DFT-PBEsol predicts that Ti2WCu (P4/mmm) (remark: without LO-TO splitting) has a highest zone-center phonon of 302 cm-1.

HISS gives the (10-10) surface plane of Mn3 Si1 Ta2 (No. 194) (8.3 Å thin film) a density of states within about 0.2 eV of the Fermi level of 0.368 states/eV per atom and a largest spin moment on one atom of 4.173 μB.

r2SCAN with spin–orbit coupling gives hole carriers in As1 Bi1 Mg2 O6 (No. 63) a Seebeck coefficient at 900 K (doping 1e+18 per cm³) of 842 μV/K, a Seebeck coefficient at 900 K (doping 1e+19 per cm³) of 644 μV/K, a Seebeck coefficient at 900 K (doping 1e+20 per cm³) of 445 μV/K and a Seebeck coefficient at 900 K (doping 1e+21 per cm³) of 249 μV/K.

r2SCAN+rVV10 shifted to the HSE06 gap gives CsSnBrF2 (Cm) a refractive index at 589 nm (at 50° from a) of 1.76, a refractive index at 589 nm (along b) of 1.82 and a refractive index at 589 nm (at 30° from c) of 1.96.